Computed values

Compound; Symmetry; Functional; Result
AuTi3N; Cmcm, orthorhombic; r2SCAN; "average partial charge on titanium by Bader partitioning 1.34 e; average partial charge on gold by Bader partitioning -2.06 e; average partial charge on nitrogen by Bader partitioning -1.97 e"
Co2NiPdAl4; R-3m; r2SCAN; "V_zz at the Co nucleus 0.03 ×10²¹ V/m²; V_zz at the Ni nucleus -0.30 ×10²¹ V/m²; asymmetry parameter η of the Ni EFG tensor 0.00; abs(C_Q) for Ni 1.18 MHz; frequency of the uppermost Ni NQR line 0.590 MHz; V_zz at the Pd nucleus 0.34 ×10²¹ V/m²"